1. GeHfO<sub>4</sub> in P6<sub>3</sub>mc, P3m1 ordering, 100% unlike pairs: GGA-PBE (remark: doubtful: it includes the strain energy of another functional's geometry) total-energy difference E − E(ordered P-6m2) -23.70 meV atom⁻¹